First-principles data

As2 Au1 I8 Li1 (space group P$\bar{1}$) by r²SCAN => unit cell volume 460.4 Å³, number of atoms in the cell 12, volume per atom 38.37 Å³
Ge1 O8 Si1 Sn2 (space group Pmmm) by MACE-MPA-0 (machine-learned potential) => unit cell volume (12 atoms) 129.8 Å³, volume per atom 10.81 Å³
AuGaTe2 (space group Ibam) by r²SCAN+D3(BJ) => unit cell volume 460.3 Å³, number of atoms in the cell 16
SnPtS3Se (space group Pm) by rVV10 => unit cell volume (6 atoms) 132.9 Å³
Mn2SeTe (space group R-3m) by GGA-PBEsol => unit cell volume (hexagonal axes, 12 atoms) 244.6 Å³
Cu2 Eu1 Zn3 (space group Pnma) by PBE+U => unit cell volume 436.6 Å³, number of atoms in the cell 24, volume per atom 18.19 Å³
N4 Ta1 Ti2 Zr1 (space group C2/m) by SevenNet-l3i5 (machine-learned potential) => unit cell volume 168.3 Å³, number of atoms in the cell 16
Ta1 Zr2 (space group Cmmm) by r²SCAN => unit cell volume (12 atoms) 253.2 Å³
Mo9 Nb1 Ta2 (space group Immm) by HSE => unit cell volume 382.0 Å³, number of atoms in the cell 24
Mg2 P2 Sr1 (space group P$\bar{3}$m1) by r²SCAN => unit cell volume 116.1 Å³, number of formula units Z 1, volume per atom 23.22 Å³
ScInO3 (space group R3c) by PET-OMAD-S+D3(BJ) (machine-learned potential) => unit cell volume (hexagonal axes, Z = 6) 358.6 Å³
B1 Fe2 Ni1 (space group I$\bar{4}$) by SevenNet-l3i5 (machine-learned potential) => unit cell volume (32 atoms) 304.1 Å³, volume per atom 9.503 Å³
MgBi2N (space group P63/mmc) by SevenNet-0 (machine-learned potential) => unit cell volume 171.8 Å³, number of atoms in the cell 8, volume per atom 21.48 Å³
BaMg2Bi2 (space group C2/m) by DFT-LDA => unit cell volume (10 atoms) 323.4 Å³
In1 Na1 S2 (space group R$\bar{3}$m) by r²SCAN => unit cell volume (hexagonal axes) 251.2 Å³, number of atoms in the cell 12
Ga2 S4 Te1 (space group C2/m) by r²SCAN+D3(BJ) => unit cell volume (Z = 2) 328.7 Å³, volume per atom 23.48 Å³
Al1 Ir1 Ti1 (space group Pnma) by GGA-PBE => unit cell volume 190.1 Å³, number of formula units Z 4
CoCuGeSi (space group Pmc21) by GGA-PBEsol => unit cell volume (8 atoms) 103.4 Å³
La4Sn2C (space group I4/mmm) by r²SCAN => unit cell volume (Z = 2) 444.1 Å³
molybdenum monoboride (space group P2$_1$/m) by PET-OMat-S (machine-learned potential) => unit cell volume 41.53 Å³, number of atoms in the cell 4, volume per atom 10.38 Å³
Al1 F5 Mn1 (space group Immm) by HSE => unit cell volume 172.3 Å³, number of atoms in the cell 14
As1 Lu1 O1 Zn1 (space group P4/nmm) by HSE => unit cell volume (8 atoms) 134.5 Å³
Ga1 O3 Sc1 (space group R32) by MACE-MPA-0 (machine-learned potential) => unit cell volume (hexagonal axes) 329.7 Å³, number of atoms in the cell 30
Ca5 Cd1 Pb3 (space group P6$_3$/mcm) by r²SCAN => unit cell volume (Z = 2) 544.3 Å³, volume per atom 30.24 Å³
Br2 I2 S3 W2 (space group P1) by r²SCAN+rVV10 => unit cell volume (18 atoms) 528.5 Å³
Al5 Co3 Ti1 (space group Imm2) by SevenNet-l3i5 (machine-learned potential) (remark: doubtful: it relaxed to a cell whose proportions differ from the given one's by over 8%) => unit cell volume 271.1 Å³, number of atoms in the cell 18, volume per atom 15.06 Å³
Hf1 Pb1 S3 (space group R3c) by PET-OMat-S (machine-learned potential) => unit cell volume (hexagonal axes, Z = 6) 729.6 Å³
Br2 Rb1 (space group I4/mmm) by B1WC => unit cell volume (12 atoms) 490.2 Å³
potassium chromite (space group P6$_3$/mmc) by r²SCAN+U => unit cell volume 95.84 Å³, number of atoms in the cell 8
SiPoO4 (space group I41/amd) by r²SCAN => unit cell volume (24 atoms) 297.6 Å³
tin antimonide (space group F$\bar{4}$3m) by r²SCAN+rVV10 => unit cell volume (8 atoms) 313.2 Å³
Ag1 Br2 Cs1 (space group P4/nmm) by SevenNet-0 (machine-learned potential) => unit cell volume (Z = 2) 304.3 Å³